First-principles data

We ran r²SCAN on Ag2HgGeSeS3(010) surface in Cm, #8 (remark: on (010), next to Hg and S) and found that its energy barrier for dissociating gaseous H2 on the surface (r²SCAN) is 0.81 eV and its TS energy for H2 bond scission calculated with the r2SCAN meta-GGA is 0.81 eV.
When MoGeAs(001) surface in C2/m, #12 is calculated with r²SCAN (remark: on (001), nearest to As and Mo), the energy barrier for dissociating gaseous H2 on the surface (r²SCAN) is 0.144 eV.